Computed values

At the HISS+SOC level, TaAu5 [C2/m] shows a N(E) within ~0.2 eV of EF of 0.307 states/eV per atom.
At the r²SCAN level, TiIn3 [I4/mmm] shows a N(E) within ~0.2 eV of EF of 0.479 states/eV per atom and an average electron speed at the Fermi level of 4.762 10⁵ m/s.
According to TM, the (110) surface of Hf4CuZn [P4/mmm] (4.5 Å film) has a N(E) within ~0.2 eV of EF of 1.315 states/eV per atom.
According to rVV10, PdCu4In [F-43m] has a N(E) within ~0.2 eV of EF of 0.320 states/eV per atom.
According to vdW-DF-cx, In2NSb [R3m] has a N(E) within ~0.2 eV of EF of 0.359 states/eV per atom and an average electron speed at the Fermi level of 4.818 10⁵ m/s.
At the HSE level, a (10-10)-oriented surface of SrRh2Zn [R-3m] (7.6-Å-thick slab) shows a N(E) within ~0.2 eV of EF of 0.508 states/eV per atom.
According to LDA, Ca2RhCuN [P4/mmm] has a N(E) within ~0.2 eV of EF of 0.395 states/eV per atom.
According to AM05, NbNiPt [C2/c] has a N(E) within ~0.2 eV of EF of 0.714 states/eV per atom.
According to TPSS, TaNb3AsP3 [Cm] (-3% isotropic strain within the (001) plane) has a N(E) within ~0.2 eV of EF of 0.135 states/eV per atom.
According to GGA-PBEsol, Rb4Al5In [Imm2] (+2% (001) biaxial strain, out-of-plane dimension fixed) has a N(E) within ~0.2 eV of EF of 0.097 states/eV per atom, a strain-induced change in total energy of 4.244 meV atom⁻¹ and an average in-plane stress (tensile positive) of 1.020 GPa.
At the WC level, Mg2ZnIn [Cmmm] (remark: doubtful) shows a N(E) within ~0.2 eV of EF of 0.331 states/eV per atom.
At the mBEEF level, Fr3Bi [P63/mmc] shows a N(E) within ~0.2 eV of EF of 0.578 states/eV per atom.
At the GGA-PBEsol level, TiMo3Ru4 [P-6m2] shows a N(E) within ~0.2 eV of EF of 1.101 states/eV per atom.
According to LDA, nickel germanide [P213] has a N(E) within ~0.2 eV of EF of 0.410 states/eV per atom.
According to optB86b-vdW, Mg2MoPt3 [P4/mmm] has a N(E) within ~0.2 eV of EF of 0.443 states/eV per atom.
At the SCAN+rVV10 level, V3S2 [I4/mmm] shows a N(E) within ~0.2 eV of EF of 0.666 states/eV per atom.